DFT results

* ScTaPd2Ge2 (scandium tantalum palladium germanide) in R3m: BLYP cell volume (hexagonal axes) 352.6 Å³, number of formula units Z 3
* fcc gallium: DFT (PBEsol) cell volume (4 atoms) 70.76 Å³
* Ga2Se3S2 in Cm: r²SCAN+D3(BJ) cell volume 321.0 Å³, number of formula units Z 2
* WSiO4 in F-43m: MACE-MPA-0 (machine-learned potential) cell volume (24 atoms) 566.2 Å³, volume per atom 23.59 Å³